Formula & Symmetry & System & Theory & Zero-frequency IPA refractive index n(0) & Long-wavelength birefringence in the independent-particle approximation \\
\hline
CaLu2O4 & Cmcm, No. 63 & gap: own, wavelength: 589, thickness: 500 & r²SCAN with independent particles and PBE0's gap, at long wavelengths & 1.89 & 0.063 \\